{"formula": "cubic NbRh₃", "sg": "Pm3̄m", "case": "-2% biaxial strain parallel to (111)", "xc": "PBEsol", "mean density of states in a window of roughly ±0.2 eV centred on E_F [states/eV per atom]": 0.529, "average Fermi velocity [10⁵ m/s]": 5.496, "total energy per atom referenced to zero strain [meV/atom]": 23.52, "mean in-plane normal stress in the tension-positive convention [GPa]": -13.92}
{"formula": "orthorhombic CrPt", "sg": "Pmma", "xc": "LDA", "remark": "not the ground state; doubtful", "mean density of states in a window of roughly ±0.2 eV centred on E_F [states/eV per atom]": 0.921, "average Fermi velocity [10⁵ m/s]": 2.806}
{"formula": "FeB-type hafnium monosilicide", "sg": "Pnma", "case": "+1% biaxial strain parallel to (100)", "xc": "HSE12s", "mean density of states in a window of roughly ±0.2 eV centred on E_F [states/eV per atom]": 0.180, "total energy per atom referenced to zero strain [meV/atom]": 3.201, "mean in-plane normal stress in the tension-positive convention [GPa]": 2.938}
{"formula": "tetragonal TiAlSb", "sg": "P4/nmm", "xc": "LDA", "mean density of states in a window of roughly ±0.2 eV centred on E_F [states/eV per atom]": 0.775}
{"formula": "hexagonal HfTiCSb", "sg": "P6̄m2", "case": "in the HfZrCSb lattice", "xc": "r2SCAN-L", "mean density of states in a window of roughly ±0.2 eV centred on E_F [states/eV per atom]": 0.655}
{"formula": "hexagonal carborundum", "sg": "P6₃/mmc", "xc": "HSE06", "mean density of states in a window of roughly ±0.2 eV centred on E_F [states/eV per atom]": 0.048}
{"formula": "hexagonal CeLiGe", "sg": "P6₃/mmc", "xc": "HISS", "remark": "doubtful: the run may have ended in a false, metastable or unconverged electronic or spin state", "mean density of states in a window of roughly ±0.2 eV centred on E_F [states/eV per atom]": 1.005, "spin polarization P close to the Fermi level [%]": 93.61, "maximum site-projected spin moment [Bohr magnetons]": 0.923}
{"formula": "trigonal CaRhPtO₆", "sg": "P312", "xc": "PBEsol", "mean density of states in a window of roughly ±0.2 eV centred on E_F [states/eV per atom]": 0.455, "spin polarization P close to the Fermi level [%]": -17.72, "VRH shear modulus G [GPa]": 43.91, "Hill Young's modulus E_H [GPa]": 115.6, "elastic stiffness constant C11 [GPa]": 217.7, "elastic stiffness constant C12 [GPa]": 119.7}
{"formula": "orthorhombic TiTaMo₄", "sg": "Cmmm", "xc": "HSE06", "mean density of states in a window of roughly ±0.2 eV centred on E_F [states/eV per atom]": 0.474}
{"formula": "Zr3CAs", "sg": "Cmcm", "case": "(110) surface, 6.6 Å film", "xc": "HISS", "mean density of states in a window of roughly ±0.2 eV centred on E_F [states/eV per atom]": 0.440}
{"formula": "NbCoNiAl", "sg": "F-43m", "case": "-1% uniaxial strain along [111]", "xc": "PBEsol", "mean density of states in a window of roughly ±0.2 eV centred on E_F [states/eV per atom]": 1.006, "average Fermi velocity [10⁵ m/s]": 2.103, "spin polarization P close to the Fermi level [%]": -21.16, "maximum site-projected spin moment [Bohr magnetons]": 0.478, "total energy per atom referenced to zero strain [meV/atom]": 1.030, "uniaxial stress (tension positive) [GPa]": -2.377}
{"formula": "cubic TiIrCuIn", "sg": "F4̄3m", "case": "in the ZrIrCuIn lattice", "xc": "WC", "mean density of states in a window of roughly ±0.2 eV centred on E_F [states/eV per atom]": 0.894, "average Fermi velocity [10⁵ m/s]": 2.784}